r2SCAN+rVV10 run on rhombohedral Bi2Se3(0001) covered by orthorhombic TiSi(001) finished: shortest interatomic distance across the interface = 2.52 Å, interfacial dipole energy = -1.26 eV
DFT-r2SCAN run on Ga27As25N2 (P1) finished: atomic volume = 21.7 Å3/atom
r2SCAN+rVV10 run on cubic PrMg2(100) covered by cubic Fe(100) finished: interfacial work of separation = 2.35 J m-2, shortest interatomic distance across the interface = 2.60 Å, work function difference (Fe minus PrMg2) = 0.959 eV
r2SCAN+rVV10 run on In4GaBi3 (C2/m) finished: hyperbolic window width = 0.00 eV, interband ε2 averaged over 800–2500 nm = 85
TASK run on F2Sr (P4/nmm) finished: theoretical Eg = 10.09 eV
DFT-HSE06 run on β-N4Si3, complex formed by a Mg dopant on a Si site and a C dopant on a Si site (remark: the host may rearrange around C_Si–Mg_Si(+1)) finished: total magnetization for charge state q = +1 = 1 Bohr magnetons
r2SCAN + spin-orbit coupling run on AuBa2InO4 (P4/mmm), free carriers (electrons) finished: thermoelectric power at 300 K and a carrier density of 1e+18 cm⁻³ = -566 μV K⁻¹, thermoelectric power at 300 K and a carrier density of 1e+19 cm⁻³ = -369 μV K⁻¹, thermoelectric power at 300 K and a carrier density of 1e+20 cm⁻³ = -184 μV K⁻¹, thermoelectric power at 300 K and a carrier density of 1e+21 cm⁻³ = -53 μV K⁻¹
DFT-PBEsol run on As2GaIn (P3m1) finished: lowest ω_opt(Γ) (< 0 if imaginary) = 43.46 cm^-1, κl,avg (300 K) = 14.73 W m⁻¹ K⁻¹, lattice thermal conductivity perpendicular to the c axis at 300 K = 15.10 W m⁻¹ K⁻¹, lattice thermal conductivity in the c direction at 300 K = 13.98 W m⁻¹ K⁻¹, isotopically pure lattice thermal conductivity κ_pure at 300 K, averaged over x, y and z = 14.82 W m⁻¹ K⁻¹ [experimental value: In0.5Ga0.5As (alloy, F-43m): thermal conductivity = 0.05 W/(cm K) (polycrystal, lattice part, minimum of the alloy series)]
HISS run on C2SiTi (R3m) finished: theoretical Eg = 2.05 eV
DFT-r2SCAN run on KSbTe2 (Fd-3m), (100) facet finished: γ_surf = 0.10 J m-2
G₀W₀@r2SCAN, before the exciton run on AlO4Sb (Pbcn) finished: theoretical G0W0 band gap without excitonic effects = 4.18 eV
DFT-r2SCAN run on Ba2Cu3F14Sr (C2/c), neutral Ba vacancy, Ba-rich regime finished: formation energy before relaxation = 12.91 eV, variation of the total magnetic moment = 0.1 Bohr magnetons
r2SCAN+U run on Bi16Ni7O48Ti (C2/m) finished: crystallographic density Dx = 8.28 g/cm3, formation energy with respect to competing phases = 22 meV/atom, density of states at the Fermi level = 0.06 per eV per atom
DFT-r2SCAN run on Fe5Ti3 (P4/mmm) finished: Drude plasma energy ħΩ_p = 4.30 eV, rms Fermi velocity ⟨v_F²⟩^(1/2) = 3.50 ×10⁵ m/s, λ × ρ0 = 9.98 ×10⁻¹⁶ Ω m², min. plasma freq. = 4.18 eV, ωp,max = 4.36 eV, figure of merit ρλ along the optimal transport axis = 9.32 ×10⁻¹⁶ Ω m²
DFT-r2SCAN run on PSb2Sc4Se (P2/m) finished: Fermi-level density of states g(EF) in the presence of SOC = 0.30 per eV per atom
r2SCAN+rVV10 run on C12H15FN2O4 (C2) finished: hull distance = 212 meV/atom, cohesion energy = 4.77 eV atom⁻¹, crystallographic density Dx = 1.61 g/cm3